* Ca₂InBi₅ (space group Cmmm): r2SCAN+rVV10 width of the hyperbolic region 0.00 eV, avg. Im ε_inter for λ from 800 to 2500 nm 59
* BeZnTe2 (space group Pmc21), (010) surface, 7.1 Å film: DFT (PBEsol) calculated lowest direct bandgap 2.055 eV
* C₁₄H₂₆Cl₄Hg₂N₂O₄P₂S₂ (space group P1̄): r2SCAN+rVV10 average Bader charge of N -1.67 e, average Bader charge of H 0.08 e, average Bader charge of Hg 0.82 e, average Bader charge of C 0.16 e, average Bader charge of P 3.33 e, average Bader charge of O -1.37 e
* B-V₂O₅ (space group C2/c), C_{O} (site 1 of 3), 10% C: PBEsol+U total spin magnetic moment of the cell 2 Bohr magnetons, highest spin magnetic moment among all atomic sites 0.972 Bohr magnetons
* zircon (ZrSiO₄), F_{O}-La_{Zr} pair: PBE0 complex binding energy (F_{O}¹⁺ + La_{Zr}⁰ -> (F_{O}-La_{Zr})¹⁺, energy released on pairing) 0.35 eV, complex binding energy (F_{O}¹⁺ + La_{Zr}¹⁻ -> (F_{O}-La_{Zr})⁰, energy released on pairing) 0.59 eV
* Sr₂Ir₄ZnSb₃ (space group P4̄m2): r2SCAN meta-GGA absorption cross section per particle volume (C_abs/V) for a small sphere immersed in water, 400 to 700 nm 21 μm²/μm³, absorption cross section per particle volume (C_abs/V) for a small sphere immersed in water, 700 to 1350 nm 5.5 μm²/μm³
* Li₄SrP₂ (space group R3̄m): r2SCAN meta-GGA phonon contribution to the Helmholtz free energy (T = 50 K) 50 meV per atom, phonon contribution to the Helmholtz free energy (T = 100 K) 48 meV per atom, phonon contribution to the Helmholtz free energy (T = 200 K) 37 meV per atom, phonon contribution to the Helmholtz free energy (T = 298 K) 18 meV per atom, phonon contribution to the Helmholtz free energy (T = 600 K) -83 meV per atom, phonon contribution to the Helmholtz free energy (T = 1000 K) -274 meV per atom
* C₁₀H₁₀At₂N₂Pd (space group C2/m): r2SCAN+rVV10 calculated lowest direct bandgap 1.725 eV
* Hf₂MoSiC₄ (space group P3m1), +2.25% uniaxial strain along [1-100], other dimensions held: r2SCAN meta-GGA minimum optical phonon frequency ω_min at the Γ point (imaginary modes negative) 39.04 cm-1
* SrYAuTeSe₂ (space group Cmcm): r2SCAN+rVV10 ΔEf -1.57 eV/atom
* BaCoRuP₂ (space group I4̄m2): r2SCAN meta-GGA R(450 nm) 37 %, R(550 nm) 41 %, R(633 nm) 44 %, R(650 nm) 46 %
* Ge₅SSe₂Te₂ (space group R3m): r2SCAN meta-GGA (remark: doubtful: it relaxed to a cell whose proportions differ from the given one's by over 8%) minimum optical phonon frequency ω_min at the Γ point (imaginary modes negative) 33.73 cm-1, mean high-frequency relative permittivity 23.41, long-wavelength index of refraction (isotropic average) 4.838
* BaGe₃ (0001) surface (space group P6₃/mmc), outermost layer BaGe₃, subsurface BaGe₃: r2SCAN meta-GGA work function Φ 3.20 eV
* BaZn(CO₃)₂ (space group R3̄): r2SCAN meta-GGA V/N 12.4 Å3/atom
* ScMgAgAl (space group F-43m): r2SCAN meta-GGA ⟨V_Bader⟩(Sc) 12.4 Å3, ⟨V_Bader⟩(Mg) 6.2 Å3, ⟨V_Bader⟩(Ag) 28.5 Å3, ⟨V_Bader⟩(Al) 28.5 Å3
* film of InN(0001)A on CaZn₂As₂(0001): r2SCAN+rVV10 interfacial work of separation 1.94 J/m^2, shortest interfacial contact distance 2.04 Å, interface dipole -1.10 eV
* CdHgMg₅S₇ (space group R3m): DFT (PBEsol) minimum optical phonon frequency ω_min at the Γ point (imaginary modes negative) 20.95 cm-1
* inverse perovskite La₃InO (1 1 1) surface: the study of adsorption in HSE06 (starting from r2SCAN+rVV10's structures) adsorption energy E_ads of O at the HSE06 level -3.52 eV
* Ga₄NP₂Sb (space group Pm): r2SCAN meta-GGA cell parameter a 6.630 Å, unit-cell parameter b 3.778 Å, c 6.696 Å, calculated density 5.013 g/cm^3, average nearest-neighbor distance 2.209 Å, β (conventional cell) 109.7 °
* SiSe (space group Pnma): optB86b-vdW calculated electronic band gap 0.00 eV
* Mn₄Co₈Ga₃Si (space group Pm3̄m): r2SCAN meta-GGA maximum magnetic moment on an individual atom 3.24 Bohr magnetons, saturation magnetic polarisation Js 1.14 T, magnitude of the spin polarization at the Fermi level 51 %, FM stabilisation energy against the most favourable competing order 61 meV per magnetic atom
* Pd(001) on a BaO-terminated BaSnO₃(001) substrate: r2SCAN+rVV10 with HSE06 band edges electron Schottky barrier 0.27 eV
* Li₇Cu₆O₁₂ (space group P1̄): r2SCAN meta-GGA 3d-projected local density of states at the Fermi level per eV per copper atom 0.29, 2p-projected local density of states at the Fermi level per eV per oxygen atom 0.18
* Fe₀.₂₅Y₀.₇₅Pd₃ (space group Pm3̄m), random-alloy phase: r2SCAN meta-GGA ΔEf -0.68 eV/atom